Q: What does r2SCAN+rVV10 give for SrOs2P2 (space group I4/mmm)?
A: The mass per unit volume is 9.56 g/cm^3, the decomposition energy (negative if stable) is -49 meV/atom, the crystal binding energy relative to isolated atoms is 5.98 eV/atom and the DOS at E_F is 0.34 per eV per atom.

Q: What does DFT (r2SCAN) give for hexagonal CsCdBr3?
A: The mass per unit volume is 4.56 g/cm^3, the decomposition energy (negative if stable) is -24 meV/atom and the crystal binding energy relative to isolated atoms is 2.65 eV/atom.
Experiment gives CsCdBr3 (P63/mmc) a density of 4.77 g/cm³ (hexagonal).